SnSc2MgO6 (space group Imm2, No. 44); rigid-ion Morse (force field); cell volume 239.9 Å³; number of formula units Z 2